Computed values

When monoclinic AsNSr6 (C2/m) (-3% uniaxial strain along [100]) is calculated with HISS, the minimum optical phonon frequency ω_min at the Γ point (imaginary modes negative) is 52.79 cm-1.